Simulation summary

SrLaNi4 (#216) by r2SCAN+rVV10 -> unit cell volume 387.5 Å³, number of formula units Z 4, volume per atom 16.14 Å³
tungstenite (WS2) (#194) by r2SCAN+D3(BJ) -> unit cell volume (6 atoms) 107.8 Å³
NbRuAu (Cmcm) by r²SCAN -> unit cell volume 195.8 Å³, number of atoms in the cell 12
Na3CuH4 (#31) by r²SCAN -> unit cell volume (Z = 2) 215.8 Å³, volume per atom 13.49 Å³